When a Hf–C defect pair (Hf_Al–C_N) in wurtzite AlN is calculated with hybrid DFT (HSE06) (remark: shallow levels aren't counted), the highest stable charge state is 3 e and the lowest stable charge state q_min is -1 e.

We ran hybrid DFT (HSE06) on a N–Mg defect pair (N_O–Mg_In) in bixbyite In2O3 (remark: the host may rearrange around Mg_In–N_O(+4); shallow levels aren't counted) and found that its highest stable charge state is 4 e.

When an Y–La defect pair (Y_Zr–La_Hf) in ZrHfO4 in Pc, No. 7 (an ordered alloy) is calculated with hybrid DFT (HSE06) (remark: the host may rearrange around La_Hf–Y_Zr(+2); shallow levels aren't counted), the highest stable charge state is 2 e.

When an O–Ta defect pair (O_i–Ta_Zr) in monoclinic ZrO2 in P21/c, No. 14 is calculated with hybrid DFT (HSE06) (remark: shallow levels aren't counted), the highest stable charge state is 2 e.

We ran hybrid DFT (HSE06) on Sn-site In (In_Sn) in rutile SnO2 (remark: shallow levels aren't counted) and found that its highest stable charge state is 1 e and its lowest stable charge state q_min is -1 e.

We ran hybrid DFT (HSE06) on Hf on Al's site next to Mg on Al's site in alpha-Al2O3 in R-3c (remark: shallow levels aren't counted) and found that its highest stable charge state is 1 e and its lowest stable charge state q_min is -2 e.

When In on Hf's site next to interstitial F in monoclinic HfO2 in P21/c is calculated with hybrid DFT (HSE06) (remark: In_Hf–F_i(0) can rearrange into a lower defect; the host may rearrange around In_Hf–F_i(0); In_Hf–F_i can rearrange into a lower defect; shallow levels aren't counted), the highest stable charge state is 0 e.

When a Mg–Mg defect pair (Mg_Sc–Mg_Sc) in bixbyite Sc2O3 is calculated with hybrid DFT (HSE06) (remark: the host may rearrange around Mg_Sc–Mg_Sc(+2); shallow levels aren't counted), the highest stable charge state is 2 e.